Computed values

Compound, Symmetry, System, Theory, HSE06+G0W0 band gap with spin-orbit coupling [eV], Conduction band edge spin splitting (HSE06+G0W0 with SOC) [eV], Separation between the CBM and the lowest empty d state in spin-orbit-corrected one-shot GW starting from HSE06 [eV]
tetragonal Mg4 O5 V1, "I4/m, tetragonal", start: HSE06, spin-polarised G0W0 from HSE06 (with PBEsol+U's spin-orbit coupling added), 4.30, 0.00, 1.77